- ScHfAsS2 in R-3m: r2SCAN+D4 shear modulus 25 GPa, Young's modulus 61 GPa
- Li2MgBr4 in Cmmm, Eu on Li's site: r2SCAN with HSE06 band edges zero phonon line (electron capture at charge +2) 4.63 eV, relaxation energy (electron capture at charge +2) 0.52 eV, mean phonon energy (electron capture at charge +2) 25 meV, lower bound on the Huang Rhys factor (electron capture at charge +2) 20.8, classical barrier to nonradiative capture (electron capture at charge +2) 8.09 eV, emission peak if radiative (electron capture at charge +2) 4.11 eV
- Mg$_6$PtAg in R$\bar{3}$m: r2SCAN elastic constant (C11) 130 GPa, elastic constant (C12) 43.4 GPa, elastic constant (C13) 25.9 GPa, elastic constant (C33) 146 GPa, elastic constant (C44) 25.3 GPa, elastic constant (C14) -24.5 GPa
- La$_6$UO$_{12}$ in R$\bar{3}$, hole carriers: HSE06 + SOC (remark: The holes are so heavy that they may hop rather than move in bands, which the calculation assumes) highest power factor over relaxation time (300 K) 18 ×10¹⁰ W/(m K² s), highest power factor over relaxation time (600 K) 18 ×10¹⁰ W/(m K² s), highest power factor over relaxation time (900 K) 16 ×10¹⁰ W/(m K² s)
- Ho$_2$Rh$_3$Ge$_5$ in Ibam: r2SCAN absorption of a small sphere in water (400 to 700 nm) 14 μm²/μm³, absorption of a small sphere in water (700 to 1350 nm) 6.9 μm²/μm³
- HTeO$_3$ in Pna2$_1$, H vacancy (VH), site at 0.25 0.39 0.2, multiplicity 4, Wyckoff letter a: r2SCAN+rVV10 with HSE06 band edges (remark: From another starting structure this defect rearranged the whole cell, so a lower form exists, its energies are upper limits, and its levels may be wrong) transition level above valence band (0/-1) 1.00 eV, transition level below conduction band (0/-1) 2.96 eV
- AgInTeS in I2$_1$2$_1$2$_1$: revTPSS computed band gap 0.39 eV
- Ga$_4$N$_3$As in P3m1, +3% axial strain in the [1$\bar{1}$00] direction: PBEsol lowest optical phonon at the zone centre (negative if imaginary) 51.63 cm⁻¹
- V3B4 in Immm, at 4 GPa: r2SCAN longest distance from B to its first shell of neighbours 1.749 Å, change in volume -1.337 %
- Ni$_5$IrGe$_2$ in Pbam: r2SCAN volume 11.7 Å³ per atom
- Nb4Ti3Mo2 in P-3m1, on the lattice of Nb4W3Mo2: MS-PBEl density of states within about 0.2 eV of the Fermi level 1.393 states/eV per atom
- Sc$_{12}$MgIn$_3$ in P4/mmm: r2SCAN plasma frequency 2.48 eV, rms Fermi velocity 2.76 ×10⁵ m/s, resistivity times mean free path 24.2 ×10⁻¹⁶ Ω m², lowest plasma frequency 2.14 eV, highest plasma frequency 2.63 eV, resistivity times mean free path along best axis 21.5 ×10⁻¹⁶ Ω m²